Calculated properties

r2SCAN+rVV10 gives a film of FeAl$_{6}$(111) [Cmcm] on Al(111) [Fm-3m], lattice match 2 a work of interfacial separation of 1.84 J/m², a smallest cross-interface atomic separation of 2.44 Å and a CPD of 0.252 eV.
r2SCAN+rVV10 gives a film of Sr$_{2}$Ru$_{3}$O$_{10}$(100) [C2/m] on AlInN$_{2}$(010) [Pmc2$_{1}$] [wurtzite (10-10)] (remark: this method failed a lab check: work of separation) a work of interfacial separation of 1.81 J/m².
r2SCAN+rVV10 gives Au(001) on ZnO(11−20) (wurtzite structure) (remark: this method failed a lab check: a work of adhesion's change between two substrates) a work of separation (WoS) of 1.16 J/m², an interfacial work of adhesion (bounded above by 2γ of the metal) of 1.16 J/m² and a θ$_{c}$ of 100 deg.
r2SCAN+rVV10 gives Fm-3m CdO(100) on P2/c YTaO4(11-1) a work of interfacial separation of 1.31 J/m², a smallest cross-interface atomic separation of 2.03 Å and an interfacial dipole of -1.83 eV.
r2SCAN+rVV10 predicts that P63/mmc Pt2B(0001) on P63/mmc Ru(10-11) has a work of interfacial separation of 4.55 J/m², a smallest cross-interface atomic separation of 2.65 Å and a CPD of 0.364 eV.
r2SCAN+rVV10 gives W(110) on CoO-ended PtCoO2(01−11) (delafossite structure) (remark: this method failed its lab check) a work of separation (WoS) of 3.97 J/m², an interfacial work of adhesion (bounded above by 2γ of the metal) of 3.97 J/m² and a θ$_{c}$ of 89 deg.
r2SCAN+rVV10 predicts that a film of ZrIr$_{3}$(100) [Pm-3m] on HgCdTe$_{2}$(001) [P-4m2] [zincblende (100)] (remark: this method failed a lab check: work of separation) has a work of interfacial separation of 2.82 J/m².
r2SCAN+rVV10 gives P63/mmc Hf(10-10) on P-3m1 SrZn2P2(10-11) (remark: this method failed a lab check: work of separation) a work of interfacial separation of 2.03 J/m².
r2SCAN+rVV10 predicts that a film of MgO(100) [Fm-3m] on BaF$_{2}$(110) [Fm-3m] has a work of interfacial separation of 0.619 J/m², a smallest cross-interface atomic separation of 2.25 Å and an interfacial dipole of 1.70 eV.
r2SCAN+rVV10 gives a film of BeO$_{2}$H$_{2}$(101) [P2$_{1}$2$_{1}$2$_{1}$] on FeBO$_{3}$(0001) [R-3c] a work of interfacial separation of 1.10 J/m², a smallest cross-interface atomic separation of 1.75 Å and an interfacial dipole of -0.20 eV.
r2SCAN+rVV10 predicts that R-3m HgIn(01-12) on Fm-3m ScAs(100) has a work of interfacial separation of 0.81 J/m², a smallest cross-interface atomic separation of 2.83 Å and a CPD of -0.28 eV.
r2SCAN+rVV10 predicts that a film of RbCaF$_{3}$(100) [Pm-3m] on MgH$_{2}$(100) [P4$_{2}$/mnm] has a work of interfacial separation of 0.573 J/m², a smallest cross-interface atomic separation of 2.08 Å and an interfacial dipole of -2.74 eV.
r2SCAN+rVV10 gives a film of Ca$_{2}$SnO$_{4}$(111) [Pbam] on CuInS$_{2}$(101) [I-42d] a work of interfacial separation of 1.17 J/m², a smallest cross-interface atomic separation of 2.16 Å and an interfacial dipole of -2.25 eV.
r2SCAN+rVV10 predicts that a film of MgB$_{7}$(011) [Imma] on Ba$_{2}$PbO$_{4}$(110) [I4/mmm] has a work of interfacial separation of 2.72 J/m², a smallest cross-interface atomic separation of 1.47 Å and an interfacial dipole of 0.948 eV.
r2SCAN+rVV10 predicts that P-3m1 BaMg2Bi2(0001) on Fm-3m SrCl2(111) has a work of interfacial separation of 0.67 J/m², a smallest cross-interface atomic separation of 2.45 Å and an interfacial dipole of 0.36 eV.
r2SCAN+rVV10 gives a film of ZnSe(110) [F-43m] on NdRhO$_{3}$(001) [Pnma] a work of interfacial separation of 1.68 J/m², a smallest cross-interface atomic separation of 1.97 Å and an interfacial dipole of 0.34 eV.
r2SCAN+rVV10 predicts that a film of Te(10-10) [P3$_{1}$21] on MgCl$_{2}$(0001) [P-3m1] has a work of interfacial separation of 0.16 J/m², a smallest cross-interface atomic separation of 3.54 Å and an interfacial dipole of 0.10 eV.
r2SCAN+rVV10 gives a film of PtCoO$_{2}$(11-20) [R-3m] on BaAgP(10-10) [P6$_{3}$/mmc] (remark: this method failed a lab check: work of separation) a work of interfacial separation of 1.11 J/m².
r2SCAN+rVV10 predicts that P63/mmc YSF(0001) on Pnma BiCuS2(100) has a work of interfacial separation of 0.612 J/m², a smallest cross-interface atomic separation of 2.54 Å and an interfacial dipole of 1.48 eV.
r2SCAN+rVV10 gives Im-3m Li(110) on R-3m Bi(0001) a work of interfacial separation of 0.860 J/m², a smallest cross-interface atomic separation of 2.73 Å and a CPD of -0.923 eV.
r2SCAN+rVV10 predicts that a film of BaZnO$_{2}$(10-10) [P3$_{1}$21] on Ge(111) [Fd-3m], lattice match 3 has a work of interfacial separation of 1.47 J/m², a smallest cross-interface atomic separation of 1.78 Å and an interfacial dipole of -1.49 eV.
r2SCAN+rVV10 predicts that a film of BaTiF$_{6}$(11-20) [R-3m] on YN(100) [Fm-3m] has a work of interfacial separation of 0.66 J/m², a smallest cross-interface atomic separation of 2.40 Å and an interfacial dipole of 0.82 eV.
r2SCAN+rVV10 predicts that a film of Ta$_{4}$AlC$_{3}$(0001) [P6$_{3}$/mmc] on Mg$_{2}$Ge(111) [Fm-3m] (remark: this method failed a lab check: work of separation) has a work of interfacial separation of 1.92 J/m².
r2SCAN+rVV10 gives the Nb$_{2}$O$_{5}$(111)/Os(0001) interface (remark: this method failed a lab check: a work of adhesion's change between two substrates) a work of separation (WoS) of 1.58 J/m², an interfacial work of adhesion (bounded above by 2γ of the metal) of 1.58 J/m² and a θ$_{c}$ of 124 deg.